First-principles data

Crystal  Symmetry  Functional  Result
ordered MoTe1.5Se0.5  Pm  r2SCAN+rVV10  maximum ρλ over the transport axes 325 ×10⁻¹⁶ Ω m²
TiV2B2  P4/mbm  r2SCAN  interband contribution to ε2 at 0.5 eV 49; interband contribution to ε2 at 0.75 eV 31; interband contribution to ε2 at 1 eV 22; interband contribution to ε2 at 1.25 eV 20; interband contribution to ε2 at 1.5 eV 23; interband contribution to ε2 at 2 eV 25